First-principles data

Q: What does r2SCAN+D3(BJ) give for WNb3Se8 (Cm, #8)?
A: The average interlayer distance d is 6.389 angstrom.